According to DFT (r2SCAN), La3Au2 [Fmmm] has a volume of the unit cell of 576.2 Å³, a number of formula units Z of 4 and a volume per atom of 28.81 Å³.
At the MACE-MPA-0 (machine-learned potential) level, LaB4C4 [P-6m2] shows a volume of the unit cell (9 atoms) of 114.3 Å³.